According to DFT-PBEsol, GaAlSe3 in Cm has a unit cell volume of 442.3 Å³, a number of atoms in the cell of 20 and a volume per atom of 22.12 Å³.
According to DFT-r2SCAN, orthorhombic LiSm2Rh2 in Immm, no. 71 has a unit cell volume of 204.5 Å³ and a number of formula units Z of 2.
According to GFN1-xTB (tight binding), Al4BP5 in I-4m2 has a unit cell volume of 390.1 Å³ and a number of formula units Z of 2.
At the DFT-PBEsol level, rutile SnO2 in P42/mnm shows a unit cell volume (6 atoms) of 73.29 Å³ and a volume per atom of 12.21 Å³.
At the DFT-PBEsol level, orthorhombic K2Na2AsCl in Pmn2_1, no. 31 shows a unit cell volume (12 atoms) of 353.7 Å³.
According to DFT-PBEsol, rhombohedral Mg3HgZn3S7 in R3m, no. 160 has a unit cell volume (hexagonal axes, Z = 3) of 901.7 Å³.
At the MACE-MPA-0+D3(BJ) (machine-learned potential) level, C2N2S2Se in Pnma shows a unit cell volume of 556.4 Å³ and a number of atoms in the cell of 28.
According to DFT-r2SCAN, tetragonal Ba2Pb2ZnO7 in P-42_1m, no. 113 has a unit cell volume of 450.7 Å³ and a number of atoms in the cell of 24.
According to DFT-r2SCAN, monoclinic CsRbSc2O4 in Pm, no. 6 has a unit cell volume (8 atoms) of 123.8 Å³ and a volume per atom of 15.47 Å³.
According to CHGNet 0.3.0 (machine-learned potential), cubic MgCuMn4O8 in F-43m, no. 216 has a unit cell volume (56 atoms) of 622.0 Å³.
According to BEEF-vdW, orthorhombic La4AsTe3 in Cmmm, no. 65 has a unit cell volume (Z = 2) of 536.9 Å³.
According to PBEsol+D3, CaZnOS in P63mc has a unit cell volume of 133.7 Å³ and a number of formula units Z of 2.
According to MACE-MPA-0 (machine-learned potential), rhombohedral CaBiSbTiO6 in R3, no. 146 has a unit cell volume (hexagonal axes, Z = 3) of 456.2 Å³ and a volume per atom of 15.21 Å³.
According to DFT-PBE, Sc3As2 in P4/mbm has a unit cell volume (Z = 2) of 198.6 Å³ and a volume per atom of 19.86 Å³.
At the r2SCAN+rVV10 level, trigonal Zn6S3SeTe2 in P3m1, no. 156 shows a unit cell volume of 271.9 Å³, a number of formula units Z of 1 and a volume per atom of 22.65 Å³.
According to DFT-r2SCAN, tetragonal TmCuAs2 in P4/nmm, no. 129 has a unit cell volume (Z = 2) of 144.6 Å³.
At the PET-MAD-S 1.6 (machine-learned potential) level, orthorhombic BaHN in Pnma, no. 62 shows a unit cell volume of 211.0 Å³ and a number of atoms in the cell of 12.
At the rev-vdW-DF2 level, monoclinic Ga4TeSeS2 in Cm, no. 8 shows a unit cell volume of 395.7 Å³ and a number of atoms in the cell of 16.
According to SevenNet-l3i5 (machine-learned potential), tetragonal LiMnPO4 (LMP) in P-42c, no. 112 has a unit cell volume of 185.1 Å³ and a number of atoms in the cell of 14.
According to AFQMC, β-gallium(III) nitride has a unit cell volume (Z = 4) of 91.37 Å³.
According to DFT-r2SCAN, orthorhombic YSc2CuAl3Ge2 in Amm2, no. 38 has a unit cell volume of 324.0 Å³, a number of formula units Z of 2 and a volume per atom of 18.00 Å³.
At the r2SCAN+rVV10 level, hexagonal Sr2NiPd in P6_3/mmc, no. 194 shows a unit cell volume (Z = 2) of 244.8 Å³.
At the DFT-PBEsol level, hexagonal NbN (niobium mononitride) in P-62m, no. 189 shows a unit cell volume of 67.48 Å³ and a number of formula units Z of 3.
According to DFT-r2SCAN, orthorhombic Sr3Pd4As4 in Pmmm, no. 47 has a unit cell volume of 238.4 Å³ and a number of atoms in the cell of 11.
According to vdW-DF-cx, orthorhombic Ba3ZrHf2O9 in Cmmm, no. 65 has a unit cell volume (30 atoms) of 438.8 Å³ and a volume per atom of 14.63 Å³.
According to DFT-PBEsol, monoclinic Sn2GeSe3 in C2/c, no. 15 has a unit cell volume of 592.2 Å³, a number of formula units Z of 4 and a volume per atom of 24.67 Å³.
At the RPBE level, rock-salt cadmium selenide shows a unit cell volume of 197.4 Å³, a number of atoms in the cell of 8 and a volume per atom of 24.67 Å³.
According to r2SCAN+rVV10, triclinic CsGe2SbCl8 in P-1, no. 2 has a unit cell volume of 371.4 Å³, a number of atoms in the cell of 12 and a volume per atom of 30.95 Å³.
According to DFT-r2SCAN, Ta2Nb4MoW5 in I4/mmm has a unit cell volume of 402.5 Å³, a number of formula units Z of 2 and a volume per atom of 16.77 Å³.
According to DFT-r2SCAN, monoclinic CoPd3GeSi3 in Pm, no. 6 has a unit cell volume of 114.1 Å³ and a number of atoms in the cell of 8.
At the DFT-r2SCAN level, tetragonal Ba3SrGa in P4_2/mnm, no. 136 shows a unit cell volume (Z = 4) of 1012 Å³.
According to SOGGA, tetragonal In3Zn2Sn in P4/mmm, no. 123 has a unit cell volume of 129.3 Å³, a number of atoms in the cell of 6 and a volume per atom of 21.55 Å³.